DFT results

YCo2Cu3 in P6/mmm by PBEsol → largest atomic magnetic moment 1.05 Bohr magnetons, volume magnetization μ<sub>0M</sub> 0.27 T, absolute DOS spin polarization at E<sub>F</sub> 64 %, FM stabilisation energy against the most favourable competing order 11 meV per magnetic atom
CrCoAl2 in P4/mmm by r²SCAN → largest atomic magnetic moment 3.22 Bohr magnetons, volume magnetization μ<sub>0M</sub> 0.14 T, absolute DOS spin polarization at E<sub>F</sub> 9 %, FM stabilisation energy against the most favourable competing order -132 meV per magnetic atom
CsMnSe<sub>2</sub> in I-4m2, No. 119 by r²SCAN → largest atomic magnetic moment 3.95 Bohr magnetons, volume magnetization μ<sub>0M</sub> 0.38 T, absolute DOS spin polarization at E<sub>F</sub> 100 %, FM stabilisation energy against the most favourable competing order 14 meV per magnetic atom
FeTa<sub>3</sub>N<sub>6</sub> in Ia-3, No. 206 by r2SCAN+rVV10 → largest atomic magnetic moment 3.75 Bohr magnetons, volume magnetization μ<sub>0M</sub> 0.00 T, FM stabilisation energy against the most favourable competing order -55 meV per magnetic atom